DFT results

crystal & space group & method & result \\
\hline
Na$_{2}$AgNiBr$_{6}$ & #1 & r²SCAN+U+rVV10 & electric field gradient V$_{zz}$ at Ag -5.09 ×10²¹ V/m²; EFG asymmetry (Ag) 0.04; electric field gradient V$_{zz}$ at Ni -5.28 ×10²¹ V/m²; EFG asymmetry (Ni) 0.18; Ni quadrupolar coupling magnitude 20.7 MHz; highest nuclear quadrupole resonance frequency of nickel 10.4 MHz \\
Ba$_{3}$InIr$_{2}$O$_{9}$ & #194 & r2SCAN meta-GGA & electric field gradient V$_{zz}$ at In 0.98 ×10²¹ V/m²; EFG asymmetry (In) 0.00; In quadrupolar coupling magnitude 18.2 MHz; highest nuclear quadrupole resonance frequency of indium 3.03 MHz \\